First-principles data

Calculations on FePt2Al4 (R-3m) with DFT-r2SCAN yield a states at Fermi level with spin-orbit coupling of 0.23 per eV per atom and a cohesive energy with spin-orbit coupling of 5.02 eV/atom.

Calculations on Ba4AgAuI2 (P2/m) with r2SCAN+rVV10 yield a resistivity times mean free path along worst axis of 549 ×10⁻¹⁶ Ω m².

Calculations on a slab model of the (101) surface of TiAg (approx. thickness 14 Å, Cu instead of the outermost Ag) with DFT-PBEsol yield a density of states within about 0.2 eV of the Fermi level of 0.748 states/eV per atom.

With r2SCAN+rVV10, we obtain for KHoS2 (R-3m) (remark: without LO-TO splitting) a highest zone-center phonon frequency of 283 cm-1.

Calculations on HfFeRuGa (I-4m2) with DFT-r2SCAN yield a field gradient Vzz (Hf) of -2.06 ×10²¹ V/m², a field gradient's asymmetry (Hf) of 0.15, a quadrupole coupling size (Hf) of 168 MHz, a highest NQR line (Hf) of 35.9 MHz, a field gradient Vzz (Fe) of -6.11 ×10²¹ V/m² and a field gradient's asymmetry (Fe) of 0.00.

Calculations on RaAuSF (P4/nmm) with DFT-r2SCAN yield a volume of 22 Å³/atom.

Calculations on TeSe4 (Cc) with DFT-r2SCAN yield an electronic permittivity by r2SCAN of 13.18.

Calculations on Y6Ge2SbTe3 (C2/m) with r2SCAN+rVV10 yield a band centre from the Fermi level (filled shells, Sb 5s) of -9.78 eV, an electrons per atom (filled shells, Sb 5p) of 3.9, a band centre from the Fermi level (filled shells, Sb 5p) of -2.80 eV, an electrons per atom (filled shells, Te 5s) of 1.7, a band centre from the Fermi level (filled shells, Te 5s) of -12.27 eV and an electrons per atom (filled shells, Te 5p) of 4.6.

Calculations on anatase-type ZrO2 (I41/amd) with DFT-PBEsol yield a lowest optical phonon at the zone centre (negative if imaginary) of 125.8 cm⁻¹ and a lattice thermal conductivity along the c axis at 300 K of 7.854 W/(m K). Measurements on ZrO2 (fluorite, Fm-3m) find a thermal conductivity of 2.1 W/(m K).

With DFT-r2SCAN, we obtain for La2Au3Al6 (P-62m) a bulk modulus of 92 GPa.

With DFT-r2SCAN, we obtain for Sr2YTaO6 (P21/c) a formation energy of -3.5 eV/atom.

With DFT-r2SCAN, we obtain for TaRh4Pt7 (P-1) a formation energy of -0.3 eV/atom.